{"compound": "orthorhombic Sc6CoGa5", "space_group": "Cmmm, No. 65", "method": "r2SCAN + spin-orbit coupling", "spin magnetization [T]": 0.07}
{"compound": "monoclinic Mo3Al2Ge4", "space_group": "C2, No. 5", "method": "r2SCAN, with independent particles", "thin-film extinction coefficient (k) at λ = 365 nm": 2.46, "Re(ñ) of the film at 365 nm": 3.88}
{"compound": "tetragonal Hg4TeSeS2", "space_group": "I-42m, No. 121", "system": "p-type carriers", "method": "r2SCAN + spin-orbit coupling", "remark": "The undoped crystal's own electrons and holes change the coefficient by 10 μV/K or more up to 10¹⁹ per cm³ at 300 K, up to 10²⁰ at 600 K and up to 10²⁰ at 900 K, and the second set's often at heavier doping and lower temperature too. Those values, of which some even have their sign reversed, hang on the gap, and on giving electrons and holes the same relaxation time. r2SCAN usually makes a gap too narrow", "Seebeck coefficient S at room temperature and doping concentration 1e+18 cm⁻³ [μV/K]": -42, "Seebeck coefficient S at room temperature and doping concentration 1e+19 cm⁻³ [μV/K]": 109, "Seebeck coefficient S at room temperature and doping concentration 1e+20 cm⁻³ [μV/K]": 122, "Seebeck coefficient S at room temperature and doping concentration 1e+21 cm⁻³ [μV/K]": 50}
{"compound": "Ca4Zr3TaN8", "space_group": "R-3m", "method": "DFT-r2SCAN", "imaginary dielectric function ε2 (interband only) at 3 eV": 7.6, "imaginary dielectric function ε2 (interband only) at 5 eV": 3.0}
{"compound": "rhombohedral Au2Cu3InSn6", "space_group": "R-3, No. 148", "system": "neutral Au_Cu defect (next to 1 Au, 1 In and 6 Sn), pure-element reservoirs, 24-atom supercell", "method": "DFT-HSE06", "remark": "doubtful: it includes the strain energy of another functional's geometry", "ΔEf [eV]": -0.15}
{"compound": "tetragonal ZrTiCo2Ir2Zn2", "space_group": "P-4m2, No. 115", "method": "DFT-r2SCAN", "electronic density of states at the Fermi level N(EF) [per eV per atom]": 0.28}
{"compound": "orthorhombic LaYMo2N6", "space_group": "Amm2, No. 38", "system": "-2.25% (010) biaxial strain", "method": "HISS", "computed smallest direct gap [eV]": 2.065}
{"compound": "Ba2ZnAsN", "space_group": "P21/m", "method": "r2SCAN and r2SCAN+rVV10", "static εr": 22.1}
{"compound": "La2CdO2", "space_group": "I4/mmm", "method": "DFT-HSE06", "density of electronic states g(E) within roughly 0.2 eV on either side of the Fermi level [states/eV per atom]": 0.445, "polycrystalline shear modulus in the Voigt-Reuss-Hill approximation [GPa]": 24.47, "E_Hill [GPa]": 63.90, "elastic stiffness coefficient c11 [GPa]": 113.8, "elastic stiffness coefficient c12 [GPa]": 42.92, "elastic stiffness coefficient c13 [GPa]": 36.08}
{"compound": "La4IrNSe2", "space_group": "P2/m", "method": "r2SCAN+rVV10", "EFG Vzz (N) [×10²¹ V/m²]": -3.51, "N quadrupolar asymmetry parameter ηQ": 0.03, "magnitude of e²qQ/h at the N site [MHz]": 1.73, "maximum nitrogen nuclear quadrupole resonance (NQR) frequency [MHz]": 1.31}
{"compound": "tetragonal Cu6TaNbTe8", "space_group": "P-4m2, No. 115", "method": "r2SCAN + spin-orbit coupling", "spin splitting ΔEVB [meV]": 0.00, "spin-splitting energy ΔE (CB) [meV]": 0.00, "conduction-band spin-splitting coefficient α [eV Å]": 0.08}
{"compound": "cubic Mg31NiO32", "space_group": "Pm-3m, No. 221", "method": "r2SCAN+U", "mean on-site force constant Φii of Mg [N/m]": 194, "mean on-site force constant Φii of Ni [N/m]": 206, "mean on-site force constant Φii of O [N/m]": 202}
{"compound": "cubic Ti3SbH (111) surface", "space_group": "Pm-3m, No. 221", "method": "DFT-r2SCAN", "vacuum work function [eV]": 3.98}
{"compound": "orthorhombic Pd2SnSb", "space_group": "Pbcm, No. 57", "method": "DFT-r2SCAN", "EFG Vzz (Sn) [×10²¹ V/m²]": 4.51, "Sn quadrupolar asymmetry parameter ηQ": 0.35, "EFG Vzz (Sb) [×10²¹ V/m²]": 3.50, "Sb quadrupolar asymmetry parameter ηQ": 0.46, "magnitude of e²qQ/h at the Sb site [MHz]": 45.9, "maximum antimony nuclear quadrupole resonance (NQR) frequency [MHz]": 13.3}
{"compound": "monoclinic K3AuBi2", "space_group": "C2/c, No. 15", "method": "r2SCAN+rVV10", "nearest-neighbour Au–Bi distance [Å]": 2.74, "nearest-neighbour K–Au distance [Å]": 3.29}
{"compound": "triclinic Zn3In2O6", "space_group": "P1, No. 1", "method": "DFT-r2SCAN", "single-crystal elastic constant C24 [GPa]": -0.5, "single-crystal elastic constant C25 [GPa]": -4.5, "single-crystal elastic constant C26 [GPa]": -0.3, "single-crystal elastic constant C34 [GPa]": -0.9, "single-crystal elastic constant C35 [GPa]": -2.1, "single-crystal elastic constant C36 [GPa]": 1.0}